First-principles data

compound, space group, system, theory, remark, result
O5Ta2, "Cm, No. 8", "S_O defect, 2a position with (x, y, z) = (0.59, 0, 0.37)", r2SCAN with HSE06 band edges, further charges may be stable, (+4/0) charge transition level above the VBM 2.14 eV; (+4/0) charge transition level below the CBM 2.50 eV
Zn3BeS4, I-42m, "S on Zn's site, site 4d at 0 0.5 0.25", HSE06, -, (+1/0) charge transition level above the VBM 0.85 eV; (+1/0) charge transition level below the CBM 3.15 eV; (0/-1) charge transition level above the VBM 2.17 eV; (0/-1) charge transition level below the CBM 1.83 eV; (-1/-2) charge transition level above the VBM 2.22 eV; (-1/-2) charge transition level below the CBM 1.78 eV
AlB6O18Sr6Y, "R-3, No. 148", Zr_Y defect, r2SCAN with HSE06 band edges, -, (+1/0) charge transition level above the VBM 5.29 eV; (+1/0) charge transition level below the CBM 1.53 eV; (0/-1) charge transition level above the VBM 5.97 eV; (0/-1) charge transition level below the CBM 0.85 eV; (-1/-2) charge transition level above the VBM 6.17 eV; (-1/-2) charge transition level below the CBM 0.65 eV
AlSnSbO6, P-31c, F on O's site, r2SCAN with HSE06 band edges, -, (+1/0) charge transition level above the VBM 3.53 eV; (+1/0) charge transition level below the CBM 0.03 eV
amorphous SnO2, -, "Cu_i defect, site-to-site average", HSE06, this method failed its lab check; a learned potential made the glass, (+3/+2) charge transition level above the VBM 0.53 eV; (+3/+2) charge transition level below the CBM 1.77 eV
FS2SbSr, "P-1, No. 2", "Sr_Sb defect, Wyckoff position 2i (0.27, 0.6, 0.63)", HSE06, -, (+1/-1) charge transition level above the VBM 1.43 eV; (+1/-1) charge transition level below the CBM 0.63 eV
AsCa8I4P3, "R-3m, No. 166", V_As defect, HSE06, further charges may be stable, (+2/+1) charge transition level above the VBM 0.90 eV; (+2/+1) charge transition level below the CBM 1.37 eV
Bi4V2O11, P-1, "Cl on O's site, site 2i at 0.02 0.76 0.49", r2SCAN with HSE06 band edges, further charges may be stable, (+1/0) charge transition level above the VBM 2.76 eV
KNb3O8, Cmcm, Ni on Nb's site, HSE06, -, (-1/-2) charge transition level above the VBM 2.15 eV; (-1/-2) charge transition level below the CBM 1.97 eV
Cd2BeO3, Cmc21, "O vacancy, site 4a at 0 0.41 0.16", HSE06, further charges may be stable, (+2/+1) charge transition level above the VBM 1.82 eV; (+2/+1) charge transition level below the CBM 0.33 eV; (+1/0) charge transition level above the VBM 1.94 eV; (+1/0) charge transition level below the CBM 0.20 eV
amorphous SrTiO3, -, "N_i defect, site-to-site average", HSE06, this method failed its lab check; a learned potential made the glass, (+1/0) charge transition level above the VBM 2.42 eV; (+1/0) charge transition level below the CBM 2.38 eV; (0/-1) charge transition level above the VBM 2.78 eV; (0/-1) charge transition level below the CBM 2.02 eV; (-1/-2) charge transition level above the VBM 3.75 eV; (-1/-2) charge transition level below the CBM 1.05 eV
Sb2Te2S, R-3m, interstitial Te, DD-RSH-CAM, -, (+2/0) charge transition level above the VBM 0.00 eV; (+2/0) charge transition level below the CBM 0.31 eV
BaKO7Si2Y, "P2_1/c, No. 14", "V_O defect, 4e site (0.18, 0.7, 0.76)", r2SCAN with HSE06 band edges, further charges may be stable, (+2/0) charge transition level above the VBM 2.78 eV; (+2/0) charge transition level below the CBM 3.71 eV
F13Hf2Na5, "C2/m, No. 12", Nb_Hf defect, r2SCAN with HSE06 band edges, -, (0/-1) charge transition level above the VBM 6.84 eV
ilmenite-type GeMgO3, -, Ge_Mg defect, DD-RSH-CAM, further charges may be stable, (+2/0) charge transition level above the VBM 5.28 eV; (+2/0) charge transition level below the CBM 2.40 eV
Mg3Nb2O8, "Cmce, No. 64", "Co_Mg defect, 8e site (0.25, 0.13, 0.25)", r2SCAN with HSE06 band edges, -, (-1/-2) charge transition level above the VBM 5.64 eV; (-1/-2) charge transition level below the CBM 0.47 eV; (-2/-3) charge transition level above the VBM 6.09 eV; (-2/-3) charge transition level below the CBM 0.02 eV
O10Si3SrY2, "P-1, No. 2", "F_O defect, Wyckoff position 2i (0.03, 0.71, 0.04)", HSE06, -, (+1/-1) charge transition level above the VBM 5.51 eV; (+1/-1) charge transition level below the CBM 1.30 eV
Bi7O18Ta3, "P1, No. 1", Ta_i defect, r2SCAN with HSE06 band edges, further charges may be stable, (+5/+3) charge transition level above the VBM 2.86 eV; (+5/+3) charge transition level below the CBM 0.81 eV
HfO4Zr, "Pc, No. 7", "Al_Hf-Ta_Hf associate, ordered alloy structure", HSE06, some electrons of Al_Hf–Ta_Hf(-4) may be the host's own; Al_Hf–Ta_Hf(-4) may not be converged; some electrons of Al_Hf–Ta_Hf(-5) may be the host's own; Al_Hf–Ta_Hf(-5) may not be converged, (-4/-5) charge transition level above the VBM 5.42 eV; (-4/-5) charge transition level below the CBM 0.16 eV
layered perovskite La2O7Ti2, "P2_1, No. 4", "V_O defect, 2a position with (x, y, z) = (0.4, 0.76, 0.06)", DD-RSH-CAM, further charges may be stable, (+2/+1) charge transition level above the VBM 4.30 eV; (+2/+1) charge transition level below the CBM 1.44 eV; (+1/0) charge transition level above the VBM 5.02 eV; (+1/0) charge transition level below the CBM 0.72 eV
Mo2O4(P2O7), Pnma, interstitial Li, DD-RSH-CAM, further charges may be stable, (+1/0) charge transition level above the VBM 4.54 eV; (+1/0) charge transition level below the CBM 1.70 eV
Ca2Pt3O8, R-3m, La on Ca's site, DD-RSH-CAM, further charges may be stable, (+1/0) charge transition level above the VBM 2.75 eV; (+1/0) charge transition level below the CBM 1.42 eV
cristobalite-type AsBO4, "I-4, No. 82", Be_B defect, r2SCAN with HSE06 band edges, further charges may be stable, (0/-1) charge transition level above the VBM 1.64 eV; (0/-1) charge transition level below the CBM 5.22 eV
AlInTe3, "Cc, No. 9", Fe_In defect, HSE06, -, (0/-1) charge transition level above the VBM 0.24 eV; (0/-1) charge transition level below the CBM 1.36 eV
InMg2N4P, "Pmn2_1, No. 31", Al_Mg defect, HSE06, -, (+1/0) charge transition level above the VBM 3.17 eV; (+1/0) charge transition level below the CBM 0.05 eV
Se3SiSn, "P2_1/c, No. 14", "F_Se defect, 4e site (0.51, 0.72, 0.81)", HSE06, -, (+1/-1) charge transition level above the VBM 1.19 eV; (+1/-1) charge transition level below the CBM 1.02 eV
Al4BaO7, "Pnma, No. 62", "Si_Al defect, 8d: 0.09, 0.63, 0.29", DD-RSH-CAM, -, (+1/-1) charge transition level above the VBM 7.86 eV; (+1/-1) charge transition level below the CBM 0.49 eV
Se4Te2W3, "P-6m2, No. 187", H_i defect, DD-RSH-CAM, -, (+1/0) charge transition level above the VBM 1.08 eV; (+1/0) charge transition level below the CBM 0.05 eV
Ba2YGaTe5, Cmc21, Mg on Ga's site, HSE06, further charges may be stable, (+1/-1) charge transition level above the VBM 0.14 eV; (+1/-1) charge transition level below the CBM 0.94 eV
Al2O7Si2, "C2/c, No. 15", Si_Al defect, HSE06, -, (-2/-3) charge transition level above the VBM 6.83 eV; (-2/-3) charge transition level below the CBM 0.36 eV
α-V2O5, Pmmn, interstitial O, HSE06, further charges may be stable, (0/-2) charge transition level above the VBM 2.80 eV; (0/-2) charge transition level below the CBM 0.46 eV
K2GeAs2, Ibam, As on Ge's site, HSE06, -, (+1/0) charge transition level above the VBM 0.80 eV; (+1/0) charge transition level below the CBM 0.77 eV; (0/-1) charge transition level above the VBM 1.29 eV; (0/-1) charge transition level below the CBM 0.29 eV